First-principles data

[DFT-r2SCAN] Ca2Cu5Au12 (R-3m): energy above hull (E_hull) = 44 meV per atom, crystal binding energy relative to isolated atoms = 3.67 eV per atom, total density of states (TDOS) at EF = 0.30 per eV per atom, unenhanced Sommerfeld coefficient γ = 13.3 mJ/(mol K²), ρ = 13.55 g cm⁻³, ΔEf with SOC = -0.274 eV per atom
[DFT-r2SCAN] V4WCr3 (Pmmm): energy above hull (E_hull) = 56 meV per atom, crystal binding energy relative to isolated atoms = 4.61 eV per atom, total density of states (TDOS) at EF = 0.89 per eV per atom, unenhanced Sommerfeld coefficient γ = 16.80 mJ/(mol K²), ρ = 8.58 g cm⁻³, ΔEf with SOC = 0.033 eV per atom